Calculated properties

tetragonal Mn4Pt15Ga in P4/mmm, tetragonal / r²SCAN / (ρλ)_max (worst transport axis): 12.4 ×10⁻¹⁶ Ω m² / spin polarization P of the electric current: 20 %
orthorhombic BiIrS in Pca21, orthorhombic / r2SCAN shifted to the HSE06 gap / long-wavelength index of refraction: 4.11 / optical dielectric constant: 16.9 / index of refraction n for 589 nm light: 5.24 / birefringence in the long-wavelength limit: 0.142 / optical anisotropy Δn (589 nm): 0.360 / direct-transition absorption onset at α = 1 × 10⁴ cm⁻¹: 1.72 eV
B1 magnesium sulfide, hole transport / r2SCAN with spin–orbit coupling / Seebeck coefficient S at T = 300 K and doping concentration 1e+18 cm⁻³: 630 uV/K / Seebeck coefficient S at T = 300 K and doping concentration 1e+19 cm⁻³: 433 uV/K / Seebeck coefficient S at T = 300 K and doping concentration 1e+20 cm⁻³: 246 uV/K / Seebeck coefficient S at T = 300 K and doping concentration 1e+21 cm⁻³: 98 uV/K
orthorhombic Ag2Nb3Se6Te (010) in Amm2, orthorhombic, slab thickness = 5.1 Å / r²SCAN / specific surface energy: 0.87 J/m^2